Calculated properties

Q: What does LDA give for TaNbC2 in R-3m?
A: The unit-cell volume (hexagonal axes, 12 atoms) is 128.8 Å³ and the volume per atom is 10.74 Å³.

Task: estimate the MACE-MPA-0 (machine-learned potential) result for HfNbTi2O8 in P422.
Answer: unit-cell volume (Z = 1) 126.2 Å³ and volume per atom 10.51 Å³

Task: estimate the SevenNet-l3i5 (machine-learned potential) result for Pb₅Be₂S₅Se₂ in No. 8.
Answer: unit-cell volume (Z = 2) 786.8 Å³ and volume per atom 28.10 Å³

Task: estimate the PBEsol result for CdSr₂Si₂O₇ in No. 113.
Answer: unit-cell volume 354.2 Å³, number of formula units Z 2 and volume per atom 14.76 Å³

Task: estimate the SevenNet-0 (machine-learned potential) result for Zr6C5N in P-3m1.
Answer: unit-cell volume 156.4 Å³ and number of atoms in the cell 12

Task: estimate the PBEsol result for MnO in No. 119.
Answer: unit-cell volume 48.08 Å³, number of formula units Z 2 and volume per atom 12.02 Å³

Task: estimate the r²SCAN result for Th₉B₂C₄ in No. 10.
Answer: unit-cell volume (Z = 1) 334.8 Å³ and volume per atom 22.32 Å³

Task: estimate the r²SCAN result for MoCr₂W₃N₆ in No. 146.
Answer: unit-cell volume (hexagonal axes) 340.2 Å³ and number of atoms in the cell 36

Q: What does SevenNet-0 (machine-learned potential) give for GeSi2N4 in P21/m?
A: The unit-cell volume (Z = 2) is 157.6 Å³ and the volume per atom is 11.26 Å³.

Task: estimate the r²SCAN result for Y₂O₆S in No. 15.
Answer: unit-cell volume (Z = 4) 423.7 Å³

Q: What does MACE-MPA-0 (machine-learned potential) give for Ga₃Al₃Ag₂Fe in No. 189?
A: The unit-cell volume is 141.7 Å³ and the number of atoms in the cell is 9.

Task: estimate the r2SCANh result for VCaSi₂O₆ in No. 15.
Answer: unit-cell volume 448.8 Å³ and number of formula units Z 4

Task: estimate the HISS result for CGe₂Si₅ in No. 121.
Answer: unit-cell volume (16 atoms) 278.1 Å³

Task: estimate the r2SCAN+rVV10 result for CsAgTe in P-6m2.
Answer: unit-cell volume (3 atoms) 109.9 Å³

Q: What does HSE06 give for zabuyelite (Li₂CO₃) in No. 15?
A: The unit-cell volume is 239.5 Å³ and the number of atoms in the cell is 24.

Task: estimate the HSE06 result for Zn6S3Se2Te in R3m.
Answer: unit-cell volume (hexagonal axes) 807.9 Å³ and number of formula units Z 3